First-principles data

Formula, Space group, Functional, Result
MnAl2Si, P63/mmc, the RPA on formation and cohesion (on r2SCAN's orbitals), atomisation energy per atom within the random phase approximation (RPA) 3.58 eV atom⁻¹
Zr₃Nb₂Ge₃, "P6₃/mcm, No. 193", the RPA on formation and cohesion (on r2SCAN's orbitals), atomisation energy per atom within the random phase approximation (RPA) 6.22 eV atom⁻¹
CaGa₂Ge₂, "P3̄m1, No. 164", the RPA on formation and cohesion (on r2SCAN's orbitals), atomisation energy per atom within the random phase approximation (RPA) 3.27 eV atom⁻¹; RPA-calculated E_form -0.322 eV atom⁻¹
ZnAsP, "I2₁2₁2₁, No. 24", the RPA on formation and cohesion (on r2SCAN's orbitals), atomisation energy per atom within the random phase approximation (RPA) 2.60 eV atom⁻¹
kagome FeSn, P6/mmm, the RPA on formation and cohesion (on r2SCAN's orbitals), atomisation energy per atom within the random phase approximation (RPA) 3.80 eV atom⁻¹
NbCoAs, "Pnma, No. 62", the RPA on formation and cohesion (on r2SCAN's orbitals), atomisation energy per atom within the random phase approximation (RPA) 5.21 eV atom⁻¹
cubic antiperovskite Ca₃AuN, -, the RPA on formation and cohesion (on r2SCAN's orbitals), atomisation energy per atom within the random phase approximation (RPA) 3.27 eV atom⁻¹; RPA-calculated E_form -0.727 eV atom⁻¹